Simulation summary

Compound; Space group; Functional; Result
SnGeSe2; Cm; r²SCAN with independent particles and HSE06's gap; photovoltaic efficiency limit for an absorber thickness of 100 nm 5.3 %
NaCdP; P4/nmm; an independent-particle absorption spectrum (r²SCAN+rVV10, shifted to HSE06's gap); "photovoltaic efficiency limit for an absorber thickness of 100 nm 17.8 %; Δn(589 nm) 0.237; index of refraction at 589 nm 3.50; theoretical energy of the absorption threshold above the fundamental gap 0.06 eV"